Computed values

InAl$_{2}$N$_{3}$(310) surface (space group Cmc2$_{1}$), InAlN$_{2}$ termination above Al; r²SCAN; filled surface-state position with respect to the VB maximum 0.47 eV; empty surface state depth below E$_{C}$ 0.59 eV; scalar surface stress ½ Tr f (positive if tensile) -1.4 N/m